Simulation summary

With r2SCAN, we obtain for K2MgV2O7 (P42/mnm) a centroid of the K-projected phonon DOS of 116 cm-1, a centroid of the Mg-projected phonon DOS of 335 cm-1, a centroid of the V-projected phonon DOS of 415 cm-1 and a centroid of the O-projected phonon DOS of 428 cm-1.
With r2SCAN+U, we obtain for Sr2ZrVO6 (P-1) a centroid of the Sr-projected phonon DOS of 124 cm-1, a centroid of the Zr-projected phonon DOS of 237 cm-1, a centroid of the V-projected phonon DOS of 313 cm-1 and a centroid of the O-projected phonon DOS of 387 cm-1.
Calculations on K2CdSn (Cmcm) with r2SCAN yield a DOS-weighted average phonon frequency ω_av of 85 cm-1, a Debye temperature from the first moment of the phonon density of states of 163 K, a width of the largest phonon bandgap of 20 cm-1, an energy of zero-point lattice vibrations of 15.8 meV per atom and an isochoric specific heat capacity (298 K) of 0.317 kJ/(kg K).
With r2SCAN+rVV10, we obtain for ordered FeSe0.5S0.5 (P4mm) a DOS-weighted average phonon frequency ω_av of 201 cm-1, a Debye temperature from the first moment of the phonon density of states of 386 K, a width of the largest phonon bandgap of 17 cm-1, an energy of zero-point lattice vibrations of 37.4 meV per atom and an isochoric specific heat capacity (298 K) of 0.409 kJ/(kg K).
With r2SCAN, we obtain for Heusler Ru2TiSn a DOS-weighted average phonon frequency ω_av of 195 cm-1, a Debye temperature from the first moment of the phonon density of states of 374 K, a width of the largest phonon bandgap of 0 cm-1, an energy of zero-point lattice vibrations of 36.3 meV per atom and an isochoric specific heat capacity (298 K) of 0.250 kJ/(kg K).
With r2SCAN, we obtain for Sr3ScRhO6 (R-3c) a centroid of the Sr-projected phonon DOS of 148 cm-1, a centroid of the Sc-projected phonon DOS of 297 cm-1, a centroid of the Rh-projected phonon DOS of 258 cm-1 and a centroid of the O-projected phonon DOS of 398 cm-1.
Calculations on Cs3ZnCl5 (I4/mcm) with r2SCAN+rVV10 yield a centroid of the Cs-projected phonon DOS of 57 cm-1, a centroid of the Zn-projected phonon DOS of 158 cm-1 and a centroid of the Cl-projected phonon DOS of 138 cm-1.
Calculations on MgGaVO4 (P4122) with r2SCAN+U yield a centroid of the Mg-projected phonon DOS of 356 cm-1, a centroid of the Ga-projected phonon DOS of 247 cm-1, a centroid of the V-projected phonon DOS of 311 cm-1 and a centroid of the O-projected phonon DOS of 478 cm-1.
With r2SCAN, we obtain for La2MgHfO6 (P21/c) a centroid of the La-projected phonon DOS of 131 cm-1, a centroid of the Mg-projected phonon DOS of 327 cm-1, a centroid of the Hf-projected phonon DOS of 168 cm-1 and a centroid of the O-projected phonon DOS of 392 cm-1.
Calculations on Zn2SiO5 (Imm2) with r2SCAN yield a centroid of the Zn-projected phonon DOS of 188 cm-1, a centroid of the Si-projected phonon DOS of 597 cm-1 and a centroid of the O-projected phonon DOS of 484 cm-1.
With r2SCAN+rVV10, we obtain for AgCu2TaSe4 (P-42m) a centroid of the Ag-projected phonon DOS of 90 cm-1, a centroid of the Cu-projected phonon DOS of 141 cm-1, a centroid of the Ta-projected phonon DOS of 157 cm-1 and a centroid of the Se-projected phonon DOS of 165 cm-1.
Calculations on Sr3AlP3 (Pnma) with r2SCAN+rVV10 yield a centroid of the Sr-projected phonon DOS of 117 cm-1, a centroid of the Al-projected phonon DOS of 272 cm-1 and a centroid of the P-projected phonon DOS of 233 cm-1.
With r2SCAN+rVV10, we obtain for Ba2AgAlS4 (P21/c) a centroid of the Ag-projected phonon DOS of 77 cm-1, a centroid of the Ba-projected phonon DOS of 85 cm-1, a centroid of the Al-projected phonon DOS of 332 cm-1 and a centroid of the S-projected phonon DOS of 217 cm-1.
With r2SCAN, we obtain for ErCd (Pm-3m) a centroid of the Er-projected phonon DOS of 84 cm-1 and a centroid of the Cd-projected phonon DOS of 85 cm-1.